Crystal & Symmetry & Theory & Result \\
\hline
hexagonal TiPtAl & P6$_{3}$/mmc & r2SCAN & energy above the convex hull 9 meV atom⁻¹; cohesive energy per atom 5.64 eV/atom; DOS at the Fermi level 0.48 per eV per atom; band-structure Sommerfeld coefficient γ$_{band}$ 3.36 mJ/(mol K²); ρ 9.75 g cm⁻³; SOC-corrected formation energy -0.979 eV/atom \\
Ti2PbO2 & I4/mmm & PBEsol+DMFT & Sommerfeld coefficient γ 25.480 mJ/(mol K²) \\